Computed values

DFT-r2SCAN predicts that filled skutterudite UFe4P12 has a bulk modulus B of 171 GPa. r2SCAN+rVV10 predicts that NaVO$_{2}$F$_{2}$ in P2$_{1}$ has a bulk modulus B of 54 GPa.